Calculated properties

bilayer with WSeTe on top of PdSe₂ by HSE06 with r²SCAN's spin-orbit shift -> calculated bandgap of PdSe₂ 2.252 eV, calculated bandgap of WSeTe 1.493 eV
bilayer with In2Se3-tet on top of HfS₂ by HSE06 with r²SCAN's spin-orbit shift -> calculated bandgap of HfS₂ 2.01 eV, calculated bandgap of In₂Se₃-tet 1.50 eV
Mg(OH)2 on PbI2 by HSE06 with r²SCAN's spin-orbit shift -> calculated bandgap of PbI₂ 2.54 eV, calculated bandgap of Mg(OH)₂ 4.69 eV
bilayer with PtSeTe on top of MoSeTe by HSE06 with r²SCAN's spin-orbit shift -> calculated bandgap of MoSeTe 1.592 eV, calculated bandgap of PtSeTe 1.131 eV
PtSTe on WSeTe by HSE06 with r²SCAN's spin-orbit shift -> calculated bandgap of WSeTe 1.49 eV, calculated bandgap of PtSTe 1.23 eV
bilayer with PtSTe on top of MoₓW₁₋ₓS₂ (x = 0.75) by HSE06 with r²SCAN's spin-orbit shift -> calculated bandgap of Mo₀.₇₅W₀.₂₅S₂ 2.064 eV, calculated bandgap of PtSTe 1.230 eV
bilayer with YOI on top of GeI₂ by HSE06 with r²SCAN's spin-orbit shift -> calculated bandgap of GeI₂ 2.66 eV, calculated bandgap of YOI 4.44 eV
HfS2 on HfSe2 by HSE06 with r²SCAN's spin-orbit shift -> calculated bandgap of HfSe₂ 1.13 eV, calculated bandgap of HfS₂ 2.01 eV
bilayer with SrFI on top of BiOBr by HSE06 with r²SCAN's spin-orbit shift -> calculated bandgap of BiOBr 3.08 eV, calculated bandgap of SrFI 5.42 eV
WSeTe on Mo0.25W0.75S2 by HSE06 with r²SCAN's spin-orbit shift -> calculated bandgap of Mo₀.₂₅W₀.₇₅S₂ 2.048 eV, calculated bandgap of WSeTe 1.493 eV